Computed values

At the r2SCAN meta-GGA level, RbYO2 (rubidium yttrium oxide) (P6_3/mmc) shows a unit cell volume (Z = 2) of 136.5 Å³.
According to r2SCAN meta-GGA, YSbO2S (P3m1) has a unit cell volume of 84.28 Å³ and a number of formula units Z of 1.
According to r2SCAN meta-GGA, CNNaO (R3m) has a cell volume (hexagonal axes, 12 atoms) of 167.2 Å³.
According to r²SCAN+rVV10, Co8Pt intermetallic (I4/mmm) has a cell volume V (Z = 2) of 203.8 Å³.
According to DFT (PBEsol), ScAl4AgSe8 (R3m) has a unit cell volume (hexagonal axes) of 932.0 Å³, a number of formula units Z of 3 and a volume per atom of 22.19 Å³.
At the r2SCAN meta-GGA level, Sc5Ru (C2/m) shows a unit cell volume (12 atoms) of 266.6 Å³.
According to r2SCAN meta-GGA, titanium monosulfide (P6_3/mmc) has a volume of the conventional unit cell (Z = 2) of 59.30 Å³.
At the PET-MAD (a learned potential that was trained on r²SCAN), at its own relaxed structure and not DFT's level, ZrIrSn intermetallic (P-62c) shows a cell volume (18 atoms) of 345.4 Å³.
At the r2SCAN meta-GGA level, N4SiTi2 (C2/m) shows a unit cell volume of 882.8 Å³ and a number of formula units Z of 12.
According to PET-OMAD-S (machine-learned potential), MgPtCuGa intermetallic (F-43m) has a conventional cell volume of 229.3 Å³ and a number of atoms in the cell of 16.
At the r2SCAN meta-GGA level, Zr6AgAu intermetallic (Pm-3) shows a unit cell volume of 169.0 Å³ and a number of atoms in the cell of 8.
At the r2SCAN meta-GGA level, F3O3PSr2 (P1) shows a conventional cell volume (18 atoms) of 252.4 Å³.
According to DFT (PBE), MoZrN2 (Pnnm) has a cell volume of 89.33 Å³ and a number of atoms in the cell of 8.
According to DFT (PBE), B20 CoSi (P213) has a unit cell volume of 86.89 Å³ and a number of formula units Z of 4.
At the HSE06 hybrid DFT level, C4Cr2SiV (P3m1) shows a cell volume V (8 atoms) of 81.64 Å³.
At the r2SCAN meta-GGA level, IrSi3P3 (Cm) shows a cell volume of 233.7 Å³ and a number of atoms in the cell of 14.
According to DFT (PBEsol), wurtzite HgS (P63mc) has a unit cell volume (Z = 2) of 101.8 Å³.
According to HSE06 hybrid DFT, Be8S7O (Imm2) has a conventional cell volume (32 atoms) of 441.5 Å³.
According to SevenNet-0 (machine-learned potential), thorium silicate (I4_1/amd) has a volume of the unit cell (24 atoms) of 328.8 Å³ and a volume per atom of 13.70 Å³.
According to r²SCAN+rVV10, Ge6Sb3As (Pm) has a volume of the conventional unit cell of 267.0 Å³ and a number of atoms in the cell of 10.
According to PET-MAD-S 1.6 (machine-learned potential), wurtzite gallium arsenide has a conventional cell volume of 91.37 Å³, a number of formula units Z of 2 and a volume per atom of 22.84 Å³.
At the r²SCAN+rVV10 level, LaYNi2Te5 (lanthanum yttrium nickel telluride) (P1) shows a volume of the conventional unit cell (72 atoms) of 1907 Å³.
At the r²SCAN+D3(BJ) level, rock-salt potassium fluoride shows a conventional cell volume of 147.7 Å³, a number of formula units Z of 4 and a volume per atom of 18.46 Å³.
At the MS-PBEl level, CaCuO6ScSr (F-43m) shows a conventional cell volume (40 atoms) of 483.8 Å³.
According to PET-OMat-S (machine-learned potential), CdLa5S8 (cadmium lanthanum sulfide) (I-4) has a unit cell volume (Z = 2) of 670.6 Å³.
At the r²SCAN+rVV10 level, K3Tl2Cl5 (P4/mmm) shows a volume of the conventional unit cell of 265.6 Å³ and a number of formula units Z of 1.
According to PET-OMat-S (machine-learned potential), ScPdCu3Ni (R3m) has a unit cell volume (hexagonal axes, 18 atoms) of 243.4 Å³ and a volume per atom of 13.52 Å³.
According to PET-OMAD-S (machine-learned potential), AlAsGa2P2 (P3m1) has a unit cell volume of 252.5 Å³ and a number of formula units Z of 2.
At the r2SCAN meta-GGA level, Nb4W5Bi (P4/m) shows a unit cell volume of 174.5 Å³ and a number of formula units Z of 1.
According to r2SCAN meta-GGA, Sr2InSi (strontium indium silicide) (C2) has a unit cell volume (Z = 2) of 256.6 Å³ and a volume per atom of 32.08 Å³.
At the r2SCAN meta-GGA level, BGaO4Pb (Pnma) shows a cell volume V (Z = 4) of 344.2 Å³.
According to PET-OMAD-S+D3(BJ) (machine-learned potential), Hf3S4Se2 (C2/m) has a unit cell volume of 380.2 Å³ and a number of atoms in the cell of 18.